crystal & symmetry & theory & volume of the unit cell (Z = 2) [Å³] & volume per atom [Å³] \\
\hline
orthorhombic Sr2Y2O5 & #55 & DFT-r2SCAN & 300.4 & 16.69 \\